DFT results

CHGNet 0.3.0 (machine-learned potential) gives InAl3P4 in P3m1, no. 156 an atomic volume of 21.9 A^3/atom.

r2SCAN gives NaZn4As3 in R-3m, no. 166 a total magnetic moment per atom of 0.00 Bohr magnetons per atom.

an independent-particle absorption spectrum (r²SCAN, shifted to HSE06's gap) predicts that Cd2(AsO4)F in C2/c, no. 15 has a birefringence at 589 nm of 0.021, a real refractive index (589 nm) of 1.78 and a theoretical absorption onset relative to the band gap of 0.76 eV.

PBE gives Cs2BaSn4 in P21/m, no. 11 an atomic volume of 48.0 A^3/atom.

r2SCAN predicts that Li5Ba2Zr3N7 in R3m has a density of 5.40 g/cm^3, a signed distance to the hull of all other phases (positive above) of 117 meV/atom, a cohesive energy per atom of 4.80 eV atom⁻¹ and a total DOS at the Fermi energy of 0.05 per eV per atom.

r2SCAN predicts that K2ReOF4 in P4/mmm has a formation energy per atom of -2.56 eV atom⁻¹.

r2SCAN gives CaAlSiN3 in Cc an atomic volume of 11.7 A^3/atom.

HSE06 predicts that HgCdS2 in C2/c has a theoretical E_g^dir of 2.32 eV.

PBEsol predicts that hexagonal HfB2 (at a pressure of 10 GPa) has a lattice constant a of 3.093 Å, a c-axis lattice parameter of 3.409 Å, a density of 11.76 g/cm^3, a mean nearest-neighbour distance of 2.014 Å, a shortest B–X distance (X in the first shell) of 1.786 Å and a maximum first-shell B–neighbour separation r_max of 1.786 Å. As measured, HfB2 (P6/mmm) at ambient pressure has a density of 11.01 g/cm³. As measured, HfB2 (ZrB2 type, hexagonal, P6/mmm) at ambient pressure has a = 3.141, c = 3.47 Å (X-ray diffraction).

Boltzmann equation in PET-MAD (on a structure that the potential relaxed and DFT didn't) gives GeSiO4 in Cmcm, no. 63 (temperature: 300) a MLIP-BTE ⟨κ_lat⟩ at 300 K of 15.60 W m⁻¹ K⁻¹, a highest principal lattice thermal conductivity at 300 K from the Peierls–Boltzmann equation with a machine-learned force field of 17.60 W m⁻¹ K⁻¹, a MLIP-BTE phonon thermal conductivity at 300 K, minimised over all directions of 12 W m⁻¹ K⁻¹, a lattice thermal conductivity anisotropy ratio κ_max/κ_min at 300 K (BTE, machine-learned potential) of 1.47, an isotopically pure mean κ_L at 300 K (MLIP, BTE) of 16.10 W m⁻¹ K⁻¹ and an average phonon broadening relative to mode frequency at 300 K from the BTE with a machine-learning force field of 1.7 %.

GFN1-xTB (tight binding) gives cubic BAs in F-43m (-1.5% biaxial strain in the (001) plane) an electron band mass of 0.35 m_0.

r²SCAN+rVV10 gives Ba4Ti3SnO12 in Cm an atomic volume of 13.0 A^3/atom.